DFT results

r2SCAN+rVV10 gives cesium gold zirconium telluride (Cs2Au2ZrTe4) (space group C222) a number of 5p electrons per cesium atom in filled states of 6.0, an occupied Cs 5p band center relative to the valence band maximum of -8.83 eV, a number of 5d electrons per gold atom in filled states of 9.8, an occupied Au 5d band center relative to the valence band maximum of -3.80 eV, a number of 4d electrons per zirconium atom in filled states of 3.0 and an occupied Zr 4d band center relative to the valence band maximum of -2.12 eV.

r2SCAN predicts that the Y-Zn-Ga compound YZnGa (space group P-6m2) has an Im ε_inter at ħω = 3 eV of 11 and an Im ε_inter at ħω = 5 eV of 10.